r2SCAN gives Ti4MnSb2 in I4/mcm a volume of the unit cell of 534.8 Å³ and a number of atoms in the cell of 28.
PBEsol predicts that monoclinic Ag3HfBr7 in Cm, monoclinic has a unit-cell volume of 709.8 Å³, a number of atoms in the cell of 22 and a volume per atom of 32.26 Å³.
r2SCAN predicts that La3Re5Si7 in Pmm2 has a unit-cell volume of 277.8 Å³, a number of atoms in the cell of 15 and a volume per atom of 18.52 Å³.
r2SCAN predicts that orthorhombic La3Ru2Sn7 in Cmmm, orthorhombic has a unit-cell volume of 622.3 Å³ and a number of formula units Z of 2.
r2SCAN gives orthorhombic Ta5O8Cl7 in Cmmm, orthorhombic a volume of the unit cell (80 atoms) of 2978 Å³.
TM predicts that monoclinic YAgPb2S4 in P2/m, monoclinic has a cell volume V (8 atoms) of 187.7 Å³ and a volume per atom of 23.46 Å³.
MACE-MPA-0+D3(BJ) (machine-learned potential) gives orthorhombic Hg2ZnO3 in Cmc2_1, orthorhombic a cell volume V (24 atoms) of 382.3 Å³ and a volume per atom of 15.93 Å³.
optB86b-vdW gives tetragonal MoGePt in I4mm, tetragonal a cell volume of 93.16 Å³, a number of atoms in the cell of 6 and a volume per atom of 15.53 Å³.
SevenNet-l3i5 (machine-learned potential) predicts that trigonal CaMg2As2 in P-3m1, trigonal has a unit cell volume (5 atoms) of 118.8 Å³ and a volume per atom of 23.76 Å³.
BEEF-vdW predicts that monoclinic Au4Ag2Cd2Sn in C2/m, monoclinic has a unit-cell volume (Z = 2) of 371.1 Å³ and a volume per atom of 20.62 Å³.
PBEsol predicts that trigonal Ga6AsSb5 in P3m1, trigonal has a cell volume of 330.6 Å³ and a number of atoms in the cell of 12.
PBEsol gives trigonal GaAl2As3 in P3m1, trigonal a unit cell volume of 137.1 Å³ and a number of formula units Z of 1.